{"compound": "La2SnS5", "space_group": "Pbam", "method": "DFT (r2SCAN)", "unit cell volume (Z = 2) [Å³]": 364.5, "volume per atom [Å³]": 22.78}
{"compound": "boron phosphide", "space_group": "R3m", "method": "rev-vdW-DF2", "unit cell volume (hexagonal axes, 6 atoms) [Å³]": 95.64}